DFT results

We ran DFT-r2SCAN on MgZn7 (Fm-3m) and found that its electric field gradient Vzz at Mg is 0.00 ×10²¹ V/m².
When RbKTe5 (Cm) is calculated with r2SCAN+rVV10, the electric field gradient Vzz at Rb is -2.07 ×10²¹ V/m², the ηQ(Rb) is 0.42, the Rb quadrupolar coupling constant CQ (absolute value) is 6.68 MHz, the Rb NQR frequency ν_NQR (highest line) is 3.44 MHz, the electric field gradient Vzz at K is -0.78 ×10²¹ V/m² and the ηQ(K) is 0.46.